According to r2SCAN+rVV10, triclinic K2CuSbCl6 (P1) has a conduction-band effective mass of 0.88 m0.

At the r2SCAN+rVV10 level, orthorhombic Ca3Cu intermetallic (Cmcm) shows a cell volume per atom of 32.2 Å3/atom.

According to r2SCAN+rVV10, chalcopyrite MgSiAs2 has a cell volume per atom of 23.1 Å3/atom.

According to HSE06+D3, tetragonal SiBr4 (I-42m) has a lowest q = 0 optical phonon frequency ν_opt (minus sign if imaginary) of 28.83 cm-1.

At the DFT (r2SCAN) level, monoclinic La2W2Si2C (C2/m) shows a La 5d partial density of states at the Fermi level per eV per La atom of 0.27, a La 4f partial density of states at the Fermi level per eV per La atom of 0.039, a W 5d partial density of states at the Fermi level per eV per W atom of 0.41, a Si 3p partial density of states at the Fermi level per eV per Si atom of 0.060 and a C 2p partial density of states at the Fermi level per eV per C atom of 0.039.

According to DFT (r2SCAN), tetragonal CeCu2Si2 (cerium copper silicide) (I4/mmm) has an elastic stiffness C11 of 215 GPa, an elastic stiffness C12 of 46.2 GPa, an elastic stiffness C13 of 75.1 GPa, an elastic stiffness C33 of 198 GPa, an elastic stiffness C44 of 90.9 GPa and an elastic stiffness C66 of 68.0 GPa.

According to DFT (r2SCAN), tetragonal Y5RuAl4 intermetallic (P4/mmm) has a cell volume per atom of 22.6 Å3/atom.

According to r2SCAN+U, tetragonal MgMn2O4 (at 300 kelvin) has a phonon thermal conductivity in the a direction inside one 100 nm grain of 13 W/(m K), a lattice thermal conductivity along the b axis within a single 100 nm grain of 13 W/(m K) and a lattice contribution to the thermal conductivity along c within one grain of size 100 nm of 5.9 W/(m K).